DFT results

We ran WC on TaV3 (space group Fm-3m) (remark: doubtful: it includes the strain energy of another functional's geometry) and found that its ΔH_mix from the Im-3m end members V and Ta is 47.59 meV atom⁻¹.